PBE0+SOC predicts that AgLiAl$_2$Se$_4$ (I$\bar{4}$) has a compression modulus of 47 GPa.
MACE-MPA-0 (machine-learned potential) gives Zr$_4$AsO$_2$S (P$\bar{6}$m2) a compression modulus of 163 GPa.
r²SCAN gives ScGa$_3$O$_6$ (P2$_1$/m) a compression modulus of 170 GPa.
r²SCAN predicts that Sc$_4$NiGa$_{12}$ (Im$\bar{3}$m) has a compression modulus of 94 GPa.
r²SCAN predicts that Y$_5$Pb$_3$ (P6$_3$/mcm) has a compression modulus of 62 GPa.
PBEsol gives CsK3S2 (P-4m2) a compression modulus of 19 GPa.
r²SCAN predicts that FePd4Zn (P4/mmm) has a compression modulus of 170 GPa.
r²SCAN gives Tc$_2$ZnSi$_3$ (C2/c) a compression modulus of 217 GPa.
r²SCAN gives TiNb2C3 (Immm) a compression modulus of 297 GPa.
r²SCAN predicts that Zr$_4$PtAl (I422) has a compression modulus of 125 GPa.
r²SCAN predicts that Ru$_2$O$_2$F$_3$ (C2/c) has a compression modulus of 124 GPa.
r²SCAN predicts that BiAuO$_2$ (P2$_1$/m) has a compression modulus of 62 GPa.
r²SCAN predicts that Fe$_2$IrPt$_9$ (P4/mmm) has a compression modulus of 262 GPa.
r2SCAN+rVV10 gives CaLa3Se4 (Cmmm) a compression modulus of 70 GPa.
r²SCAN gives ZrMnPt2 (I-4m2) a compression modulus of 184 GPa.
r²SCAN gives MgZn2N2 (P-3m1) a compression modulus of 144 GPa.
r²SCAN predicts that TiCrC$_2$ (P6$_3$/mmc) has a compression modulus of 259 GPa.
r2SCAN+U gives CoP$_2$O$_6$ (C2/c) a compression modulus of 70 GPa.
r2SCAN, Reuss's bound, as under hydrostatic pressure predicts that KCN (Pmmn) has a compression modulus of 17 GPa. Measurements on KCN (cubic, Fm-3m) find a bulk modulus of 14.3 GPa (single crystal, 298 K, derived from single-crystal elastic constants).
r²SCAN predicts that Zr2IrGa3 (Cm) has a compression modulus of 142 GPa.
r²SCAN predicts that FeNi$_6$Al (P4/mmm) has a compression modulus of 206 GPa.
N12 predicts that InGa2Sb3 (P63mc) has a compression modulus of 45 GPa.
r²SCAN predicts that ScZrTi (P-3m1) has a compression modulus of 83 GPa.
r2SCAN+rVV10 predicts that TaI$_2$Cl$_2$ (Immm) has a compression modulus of 18 GPa.
SevenNet-l3i5 (machine-learned potential) predicts that Hg$_2$MgO$_3$ (Cmc2$_1$) has a compression modulus of 87 GPa.
r²SCAN gives Nb$_3$VS$_6$ (P6$_3$22) a compression modulus of 98 GPa.
r²SCAN gives MnSn$_2$ (I4/mcm) a compression modulus of 56 GPa.
r²SCAN gives ordered NiGe$_{0.25}$Si$_{1.75}$ (P$\bar{4}$3m) a compression modulus of 156 GPa.
r²SCAN predicts that Nb3Mo3SnGe (R3) has a compression modulus of 210 GPa.
PBEsol gives Fe2Pd3Au (P4/mmm) a compression modulus of 190 GPa.
r²SCAN predicts that SrLa$_2$Pt$_9$ (R$\bar{3}$m) has a compression modulus of 163 GPa.
r²SCAN gives LaTiGe (P4/nmm) a compression modulus of 64 GPa.